Simulation summary

| Crystal | Symmetry | Theory | Remark | Result |
|---|---|---|---|---|
| Zn₄Mg₃Se₃Te₄ | R3m | PET-MAD-S 1.6 (machine-learned potential) | - | unit cell volume (hexagonal axes, 42 atoms) 1171 Å³ |
| Sn₃SiGeC₃ | P3m1 | DFT (LDA) | - | volume of the unit cell (Z = 1) 133.0 Å³ |
| In₅BP₆ | C2/m | DFT-PBEsol | - | unit-cell volume 460.8 Å³; number of formula units Z 2; volume per atom 19.20 Å³ |
| Ca2Ir2I | P-6m2 | DFT-r2SCAN | - | cell volume (Z = 1) 134.8 Å³; volume per atom 26.95 Å³ |
| TiGeRuO6 | Cmm2 | DFT-r2SCAN | - | cell volume V 1453 Å³; number of formula units Z 16 |
| Ca2Pd3Si | R-3m | optPBE-vdW | - | unit cell volume (hexagonal axes) 337.0 Å³; number of atoms in the cell 18 |
| rock-salt CrN | Fm-3m | MACE-MPA-0 (machine-learned potential) | not the ground state | unit cell volume (Z = 4) 69.22 Å³ |
| ScF₃ (scandium fluoride) | Fd-3m | DFT-PBE | - | unit cell volume (64 atoms) 1316 Å³ |
| Pt₂Ag₅ | C2/m | DFT-HSE06 | - | unit cell volume (Z = 2) 234.9 Å³ |
| In₂AlP₂As | I-4m2 | DFT-PBEsol | - | unit cell volume 293.3 Å³; number of atoms in the cell 12; volume per atom 24.44 Å³ |
| TiTaAl₂ | Pmmm | DFT-PBEsol | - | unit cell volume 64.12 Å³; number of atoms in the cell 4 |
| Fe4Co3Ni | P4/mmm | PET-OMat-S (machine-learned potential) | - | cell volume 91.78 Å³; number of formula units Z 1 |
| YRhGe | Pnma | DFT-r2SCAN | - | unit cell volume 224.4 Å³; number of atoms in the cell 12 |
| NiInSn | I4/mmm | HSE12s | - | volume of the unit cell 230.1 Å³; number of formula units Z 4 |
| Pt₃Zn₄ | R-3m | OFR2 | - | unit cell volume (hexagonal axes) 318.5 Å³; number of atoms in the cell 21; volume per atom 15.17 Å³ |
| CoICl | Cc | DFT-r2SCAN | - | unit-cell volume 396.1 Å³; number of atoms in the cell 12 |
| Ni2Ga2O5 | P2 | r2SCAN+U | - | conventional cell volume 716.4 Å³; number of atoms in the cell 72 |
| ZnBe2Te3 | Cc | DFT-r2SCAN | - | unit cell volume 588.5 Å³; number of atoms in the cell 24 |
| Au4AgIn2Sn | Pmm2 | PET-OMat-S (machine-learned potential) | - | cell volume 170.9 Å³; number of formula units Z 1 |
| Pt₁₀SnGe | P-1 | DFT-HSE06 | - | conventional cell volume 186.3 Å³; number of formula units Z 1; volume per atom 15.52 Å³ |
| AlSi₃ | P-6m2 | DFT-PBE | - | unit cell volume (4 atoms) 59.68 Å³ |
| HgZn₂S₂Se | Cm | DFT-PBEsol | - | cell volume V (12 atoms) 265.1 Å³ |
| Lu2Y2Ge3 | I213 | DFT-r2SCAN | - | unit cell volume (Z = 4) 662.8 Å³ |
| TaV₃C₄ | Cmmm | DFT-PBE | - | cell volume V (16 atoms) 153.9 Å³ |
| Zr₃TiF₈ | R3m | rVV10 | - | unit cell volume (hexagonal axes) 486.9 Å³; number of formula units Z 3 |
| CdAu₂O₄ | I4₁/a | r2SCAN+rVV10 | - | unit-cell volume (28 atoms) 350.3 Å³ |
| wurtzite SiGe | P6₃mc | DFT-PBEsol | - | volume of the unit cell 85.82 Å³; number of atoms in the cell 4 |
| Ru4PtNi | P3m1 | DFT-r2SCAN | - | volume of the unit cell (6 atoms) 80.44 Å³ |
| RuNi | P-3m1 | DFT-PBE | - | cell volume 50.23 Å³; number of atoms in the cell 4; volume per atom 12.56 Å³ |
| Ca₂PtSi | P2₁/m | DFT-PBEsol | - | volume of the unit cell 190.7 Å³; number of formula units Z 2; volume per atom 23.84 Å³ |
| In3GaN4 | R3m | DFT-r2SCAN | - | unit cell volume (hexagonal axes) 350.3 Å³; number of atoms in the cell 24 |
| Ni2Ge3O8 | R-3m | r2SCAN+U | - | cell volume V (hexagonal axes, Z = 3) 421.2 Å³ |